With GGA-PBEsol, we obtain for HfRhGe [P-62m, no. 189] a unit cell volume (9 atoms) of 144.1 Å³.

Calculations on MgHgZn2Te4 [P3m1, no. 156] with PET-OMat-S (machine-learned potential) yield a volume of the unit cell of 260.8 Å³ and a number of formula units Z of 1.

With HSE, we obtain for Ca6PbO8 [Fm-3m, no. 225] a cell volume V (60 atoms) of 882.0 Å³.

With r2SCAN+rVV10, we obtain for C4H6O4 [P2_1/c, no. 14] a unit-cell volume (Z = 2) of 250.2 Å³.

Calculations on Ti8CN3 [C222, no. 21] with GGA-PBEsol yield a volume of the conventional unit cell of 300.3 Å³, a number of formula units Z of 2 and a volume per atom of 12.51 Å³.

With PET-OMAD-S (machine-learned potential), we obtain for GaAl2As3 [Immm, no. 71] a unit-cell volume (Z = 2) of 219.4 Å³.

With SevenNet-0 (machine-learned potential), we obtain for NbZr3O8 [R-3m, no. 166] a cell volume V (hexagonal axes) of 403.2 Å³ and a number of formula units Z of 3.

Calculations on CaCu5-type LaCo5 with SevenNet-0 (machine-learned potential) yield a unit cell volume of 87.17 Å³ and a number of atoms in the cell of 6.

With r²SCAN, we obtain for NbCu4 [Pmma] a cell volume V of 1018 Å³ and a number of formula units Z of 16.

With r2SCAN+D3, we obtain for Ag8SnSe6 [Pmn21] (remark: it relaxed far from the starting structure) a volume of the conventional unit cell of 675.9 Å³ and a number of atoms in the cell of 30.

Calculations on La3BiO4I4 [P4mm, no. 99] with r²SCAN yield a cell volume V of 326.0 Å³ and a number of formula units Z of 1.

With DFT-LDA, we obtain for fluorite-type PtIn2 a unit cell volume (12 atoms) of 253.4 Å³ and a volume per atom of 21.12 Å³.